Crystal; Symmetry; Functional; Unscreened plasma energy of the conduction electrons [eV]; Smallest principal Drude plasma energy ħω_p [eV]; Energy of the lowest plasmon mode [eV]; Solar absorptance of an opaque sample [%]; T_vis of a 10 nm film [%]; Hyperbolic bandwidth [eV]
As₂TiY; No. 166; r2SCAN; 2.52; 2.37; 17.45; 55; 31; 0.00
Ta2Pd9Ag; P4/mmm; r2SCAN; 3.12; 2.20; 8.96; 40; 11; 0.00